Computed values

According to r2SCAN+U+rVV10, FeSb2O3Br2 (space group P-1) has a unit cell volume (Z = 2) of 328.6 Å³.